Computed values

[r2SCAN+rVV10 with HSE06 band edges] ordered Ga0.5Al0.5Sb [I-42d, tetragonal], Si_Ga center: zero-phonon line for hole capture in charge state -1 = 1.08 eV, Franck–Condon shift for hole capture at charge -1 = 1.13 eV
[r2SCAN with HSE06 band edges] Sr9Cu2Zn4O14 [C2/m, monoclinic], V_Cu center: zero-phonon line for electron capture in charge state 0 = 2.72 eV, Franck–Condon shift for electron capture at charge 0 = 0.80 eV, mean phonon energy ħω for electron capture at q = 0 = 42 meV, lower-bound estimate of the Huang–Rhys parameter S for electron trapping in charge state 0 = 19.2, classical nonradiative multiphonon (NMP) barrier for electron capture in charge state 0 = 1.14 eV, peak emission energy E_em for electron capture at charge 0 (if radiative) = 1.91 eV
[r2SCAN with HSE06 band edges] CdBeS2 [Pna21, orthorhombic], Li_Be center: zero-phonon line for electron capture in charge state 0 = 2.93 eV, Franck–Condon shift for electron capture at charge 0 = 0.61 eV, mean phonon energy ħω for electron capture at q = 0 = 41 meV, lower-bound estimate of the Huang–Rhys parameter S for electron trapping in charge state 0 = 14.9, classical nonradiative multiphonon (NMP) barrier for electron capture in charge state 0 = 2.22 eV, peak emission energy E_em for electron capture at charge 0 (if radiative) = 2.33 eV
[r2SCAN with HSE06 band edges] α-ZrW2O8, Al_Zr center (remark: further charges may be stable): zero-phonon line for electron capture in charge state 0 = 3.42 eV, Franck–Condon shift for electron capture at charge 0 = 1.58 eV, mean phonon energy ħω for electron capture at q = 0 = 60 meV, lower-bound estimate of the Huang–Rhys parameter S for electron trapping in charge state 0 = 26.4, classical nonradiative multiphonon (NMP) barrier for electron capture in charge state 0 = 0.53 eV, peak emission energy E_em for electron capture at charge 0 (if radiative) = 1.84 eV
[r2SCAN+rVV10 with HSE06 band edges] ordered Mg0.75Hg0.25Te [P-43m, cubic], N_Te center: zero-phonon line for electron capture in charge state 0 = 1.56 eV, Franck–Condon shift for electron capture at charge 0 = 0.52 eV, mean phonon energy ħω for electron capture at q = 0 = 17 meV, lower-bound estimate of the Huang–Rhys parameter S for electron trapping in charge state 0 = 31.4, classical nonradiative multiphonon (NMP) barrier for electron capture in charge state 0 = 0.52 eV, peak emission energy E_em for electron capture at charge 0 (if radiative) = 1.04 eV
[r2SCAN with HSE06 band edges] high-temperature clinoenstatite (MgSiO3), F_O center, Wyckoff position 8f (0.12, 0.25, 0.16): zero-phonon line for hole capture in charge state -1 = 5.36 eV, Franck–Condon shift for hole capture at charge -1 = 1.87 eV, average phonon energy ⟨ħω⟩ for hole trapping at a defect of charge -1 = 67 meV, lower bound to the Huang-Rhys S factor for hole capture at a centre in charge state -1 = 27.9, classical activation barrier to radiationless hole capture at a centre of charge -1 = 1.63 eV, free-to-bound emission peak (radiative hole capture, initial q = -1) = 3.49 eV
[HSE06] 2H-WS2, Ti_W center: zero-phonon line for hole capture in charge state -2 = 0.90 eV, Franck–Condon shift for hole capture at charge -2 = 0.02 eV, free-to-bound emission peak (radiative hole capture, initial q = -2) = 0.89 eV, full width at half maximum of the emission band at 300 K for hole capture at charge -2 = 0.07 eV
[r2SCAN with HSE06 band edges] DyPS4 [I41/acd, tetragonal], Ca_Dy center, site at 0 0.25 0.38, multiplicity 8, Wyckoff letter a (remark: further charges may be stable): zero-phonon line for electron capture in charge state 0 = 2.60 eV, Franck–Condon shift for electron capture at charge 0 = 0.76 eV, mean phonon energy ħω for electron capture at q = 0 = 35 meV, lower-bound estimate of the Huang–Rhys parameter S for electron trapping in charge state 0 = 21.4, classical nonradiative multiphonon (NMP) barrier for electron capture in charge state 0 = 1.11 eV, peak emission energy E_em for electron capture at charge 0 (if radiative) = 1.84 eV
[r2SCAN+rVV10 with HSE06 band edges] ZrS2 [R-3m, rhombohedral], Co_Zr center: zero-phonon line for electron capture in charge state 0 = 1.09 eV, Franck–Condon shift for electron capture at charge 0 = 0.28 eV, mean phonon energy ħω for electron capture at q = 0 = 31 meV, lower-bound estimate of the Huang–Rhys parameter S for electron trapping in charge state 0 = 9.0, classical nonradiative multiphonon (NMP) barrier for electron capture in charge state 0 = 0.58 eV, peak emission energy E_em for electron capture at charge 0 (if radiative) = 0.81 eV
[r2SCAN+rVV10 with HSE06 band edges] AsSe2 [C2, monoclinic], V_As center, 4c (0.18, 0.91, 0.06) (remark: From another starting structure this defect rearranged the whole cell, so a lower form exists, its energies are upper limits, and its levels may be wrong): zero-phonon line for hole capture in charge state 0 = 1.04 eV, Franck–Condon shift for hole capture at charge 0 = 0.72 eV, average phonon energy ⟨ħω⟩ for hole trapping at a defect of charge 0 = 11 meV, lower bound to the Huang-Rhys S factor for hole capture at a centre in charge state 0 = 67.9, classical activation barrier to radiationless hole capture at a centre of charge 0 = 0.04 eV
[r2SCAN with HSE06 band edges] PbTi3O7 [P21/m, monoclinic], Pb_Ti center, 2e (0.55, 0.25, 0.9) (remark: further charges may be stable): zero-phonon line for hole capture in charge state -2 = 2.02 eV, Franck–Condon shift for hole capture at charge -2 = 0.88 eV, average phonon energy ⟨ħω⟩ for hole trapping at a defect of charge -2 = 57 meV, classical activation barrier to radiationless hole capture at a centre of charge -2 = 0.36 eV, free-to-bound emission peak (radiative hole capture, initial q = -2) = 1.13 eV, full width at half maximum of the emission band at 300 K for hole capture at charge -2 = 0.59 eV
[r2SCAN with HSE06 band edges] o-HfO2 [Pca21, orthorhombic], Ir_Hf center (remark: further charges may be stable): zero-phonon line for electron capture in charge state 0 = 3.46 eV, Franck–Condon shift for electron capture at charge 0 = 0.92 eV, mean phonon energy ħω for electron capture at q = 0 = 65 meV, lower-bound estimate of the Huang–Rhys parameter S for electron trapping in charge state 0 = 14.1, classical nonradiative multiphonon (NMP) barrier for electron capture in charge state 0 = 1.76 eV, peak emission energy E_em for electron capture at charge 0 (if radiative) = 2.54 eV
[r2SCAN with HSE06 band edges] ZnRh2O4 spinel, substitutional vanadium on the rhodium site: zero-phonon line for electron capture in charge state +1 = 1.61 eV, Franck–Condon shift for electron capture at charge +1 = 0.28 eV, mean phonon energy ħω for electron capture at q = +1 = 62 meV, lower-bound estimate of the Huang–Rhys parameter S for electron trapping in charge state +1 = 4.5, peak emission energy E_em for electron capture at charge +1 (if radiative) = 1.33 eV
[r2SCAN+rVV10 with HSE06 band edges] BaGa2Se4 [Cccm, orthorhombic], Se_i center: zero-phonon line for electron capture in charge state +2 = 1.51 eV, Franck–Condon shift for electron capture at charge +2 = 0.71 eV, mean phonon energy ħω for electron capture at q = +2 = 15 meV, lower-bound estimate of the Huang–Rhys parameter S for electron trapping in charge state +2 = 47.5, classical nonradiative multiphonon (NMP) barrier for electron capture in charge state +2 = 0.23 eV, peak emission energy E_em for electron capture at charge +2 (if radiative) = 0.80 eV
[r2SCAN with HSE06 band edges] kesterite Ag2ZnGeSe4, Ge_Zn center (remark: further charges may be stable): zero-phonon line for electron capture in charge state +2 = 0.63 eV, Franck–Condon shift for electron capture at charge +2 = 0.33 eV, mean phonon energy ħω for electron capture at q = +2 = 18 meV, lower-bound estimate of the Huang–Rhys parameter S for electron trapping in charge state +2 = 18.1, classical nonradiative multiphonon (NMP) barrier for electron capture in charge state +2 = 0.07 eV
[r2SCAN with HSE06 band edges] ordered Cd0.5Zn0.5S [P-4m2, tetragonal], N_S center: zero-phonon line for electron capture in charge state 0 = 1.85 eV, mean phonon energy ħω for electron capture at q = 0 = 34 meV, peak emission energy E_em for electron capture at charge 0 (if radiative) = 1.57 eV